Calculated properties

| formula | symmetry | theory | result |
|---|---|---|---|
| monoclinic Zr6Co2N | P2_1/c, No. 14 | r2SCAN, harmonic | maximum phonon frequency (r2SCAN) 501 cm^-1; lowest cell-doubling phonon frequency (r2SCAN, negative if imaginary) 49 cm^-1; r2SCAN ratio of the top to the bottom of the first phonon gap (1 if gapless) 1.76; volumetric heat capacity at 298 K in the harmonic approximation (r2SCAN) 2.109 MJ/(m³·K) |
| orthorhombic Nd2Pt8Si | Amm2, No. 38 | r2SCAN, harmonic | maximum phonon frequency (r2SCAN) 470 cm^-1; lowest cell-doubling phonon frequency (r2SCAN, negative if imaginary) 25 cm^-1; r2SCAN ratio of the top to the bottom of the first phonon gap (1 if gapless) 1.19; RMS displacement of Pt along one axis at 0 K (r2SCAN) 0.03029 angstrom; platinum mean force constant ⟨F⟩ calculated with r2SCAN 195 N/m; RMS displacement of Pt along one axis at 298 K (r2SCAN) 0.074 angstrom |